{"formula": "TlI-type silver chloride", "sg": "Cmcm, No. 63", "xc": "GGA-PBEsol", "remark": "doubtful: it relaxed to a cell whose proportions differ from the given one's by over 8%", "cell volume V [Å³]": 151.7, "number of formula units Z": 4, "volume per atom [Å³]": 18.96}
{"formula": "Cd5HgS6", "sg": "P3m1, No. 156", "xc": "GGA-PBEsol", "unit cell volume [Å³]": 297.3, "number of atoms in the cell": 12, "volume per atom [Å³]": 24.78}